crystal; functional; density [g/cm³]; number density [atoms/nm³]; mean coordination of the cations
amorphous Si49Y42Ti9 oxynitride with 14% N; a learned potential; 3.823; 75.299; 5.206